At the r2SCAN+rVV10 level, SnGeTe2 in P21/m shows a volume of the conventional unit cell of 242.9 Å³ and a number of formula units Z of 2.
At the r2SCAN+rVV10 level, VTeF2 in P4/mmm (remark: not the ground state; doubtful) shows a volume of the conventional unit cell (Z = 1) of 81.59 Å³.
At the PET-OMat-S (machine-learned potential) level, C<sub>3</sub>Ti<sub>4</sub> in R3m, rhombohedral shows a volume of the conventional unit cell (hexagonal axes, Z = 3) of 244.7 Å³ and a volume per atom of 11.65 Å³.
At the PET-OMat-S (machine-learned potential) level, PtCo3Si4 in P4mm shows a volume of the conventional unit cell (8 atoms) of 98.03 Å³.
According to DFT-LDA, O<sub>3</sub>W in P-42<sub>1</sub>m, tetragonal has a volume of the conventional unit cell (Z = 4) of 217.9 Å³.
At the r2SCAN meta-GGA level, Sr3Ca2SnS6 in P1 shows a volume of the conventional unit cell (24 atoms) of 619.0 Å³.
According to GAM, Br<sub>2</sub>Zn in I-42d, tetragonal has a volume of the conventional unit cell (Z = 4) of 397.0 Å³.
According to r2SCAN meta-GGA, F<sub>2</sub>Fe in Pa-3, cubic has a volume of the conventional unit cell (12 atoms) of 133.4 Å³.
At the r2SCAN meta-GGA level, O<sub>19</sub>Ta<sub>7</sub>Y in P-6c2, hexagonal shows a volume of the conventional unit cell (Z = 2) of 664.9 Å³.
According to PET-OMat-S (machine-learned potential), Hg<sub>2</sub>Te<sub>3</sub>Zn in C2, monoclinic has a volume of the conventional unit cell (Z = 2) of 381.2 Å³.
According to r2SCAN meta-GGA, HfO<sub>9</sub>Pb<sub>2</sub>Sr<sub>3</sub> in Cmmm, orthorhombic has a volume of the conventional unit cell (30 atoms) of 442.1 Å³.
According to MACE-MPA-0 (machine-learned potential), LiAgNb2O6 in R3 has a volume of the conventional unit cell (hexagonal axes, 30 atoms) of 385.0 Å³ and a volume per atom of 12.83 Å³.
At the r2SCAN+U level, MgNiO<sub>2</sub> in P4/mmm, tetragonal shows a volume of the conventional unit cell of 36.72 Å³, a number of formula units Z of 1 and a volume per atom of 9.180 Å³.
According to PET-MAD-S 1.6 (machine-learned potential), InAlPAs in P3m1 has a volume of the conventional unit cell of 97.18 Å³ and a number of formula units Z of 1.
According to r2SCAN+U, Br<sub>8</sub>CeNaSn<sub>2</sub> in P2/m, monoclinic has a volume of the conventional unit cell (Z = 1) of 424.3 Å³ and a volume per atom of 35.36 Å³.
According to optB86b-vdW, AgCu<sub>4</sub>Ir in P3m1, trigonal has a volume of the conventional unit cell of 79.65 Å³ and a number of atoms in the cell of 6.